Calculated properties

With PET-OMat-S (machine-learned potential), we obtain for powellite (calcium molybdate) a cell volume of 322.6 Å³, a number of atoms in the cell of 24 and a volume per atom of 13.44 Å³.

Calculations on TiMoP2 in Imm2 with SevenNet-l3i5 (machine-learned potential) yield a cell volume of 118.9 Å³, a number of formula units Z of 2 and a volume per atom of 14.86 Å³.

With PBEsol, we obtain for orthorhombic LiFeZr₂O₆ (lithium iron zirconium oxide) in Amm2 (remark: not the ground state) a cell volume (20 atoms) of 275.7 Å³.

Calculations on cubic MgTiPt₂ intermetallic in Fm-3m with r2SCAN yield a cell volume (16 atoms) of 250.1 Å³.

Calculations on cubic LaNiSb (lanthanum nickel antimonide) in F-43m with PET-OMat-S (machine-learned potential) yield a cell volume of 289.9 Å³, a number of atoms in the cell of 12 and a volume per atom of 24.16 Å³.

With rVV10, we obtain for monoclinic C₃H₃IN₂O₃ in P2₁/m a cell volume (24 atoms) of 305.6 Å³.

Calculations on monoclinic Mn₅V₄O₁₂ (manganese vanadium oxide) in C2/c with r²SCAN+U yield a cell volume of 946.7 Å³, a number of formula units Z of 4 and a volume per atom of 11.27 Å³.

Calculations on orthorhombic YAu₃ intermetallic in Pmmn with revPBE yield a cell volume (8 atoms) of 165.5 Å³.

Calculations on Ca3MgSc2Ag6 in I4mm with PET-OMAD-S (machine-learned potential) yield a cell volume of 514.1 Å³ and a number of formula units Z of 2.

With r²SCAN+D4, we obtain for monoclinic CaThI₂Br₄ in C2 a cell volume of 629.0 Å³ and a number of atoms in the cell of 16.

With r2SCAN, we obtain for trigonal Ca₂MgO₃ (calcium magnesium oxide) in P-3m1 a cell volume of 73.20 Å³ and a number of atoms in the cell of 6.

With r2SCAN, we obtain for ThSi2-type yttrium disilicide in I4₁/amd a cell volume of 230.3 Å³ and a number of formula units Z of 4.

Calculations on BaMgCu in P4/nmm with PBEsol yield a cell volume of 169.7 Å³ and a number of atoms in the cell of 6.

Calculations on α-sodium amide in Fddd with r2SCAN yield a cell volume of 720.0 Å³ and a number of formula units Z of 16.

Calculations on orthorhombic LaCuAuGe₂ (lanthanum copper gold germanide) in F222 with r2SCAN yield a cell volume of 390.9 Å³ and a number of formula units Z of 4.

Calculations on monoclinic HfZrSn₂O₈ (hafnium zirconium tin oxide) in P2 with r2SCAN yield a cell volume of 145.2 Å³ and a number of formula units Z of 1.